Calculated properties

CuAsS (space group Pmn2$_1$, orthorhombic) | r2SCAN | D$_{calc}$: 5.465 g/cm³ | ⟨d$_{NN}$⟩: 2.281 angstrom | lattice constant a: 3.550 angstrom | b-axis lattice constant: 4.936 angstrom | unit-cell edge length c: 5.915 angstrom | ⟨d$_{NN}$⟩ (Cu site, 6-fold coordination): 2.467 angstrom [experimental value: CuAsS (lautite, Pna21): density 4.818 g/cm³ (calculated from X-ray cell)]
Sr3Ga2Ge4 (space group C2/m) | r2SCAN | volume: 25.1 Å³/atom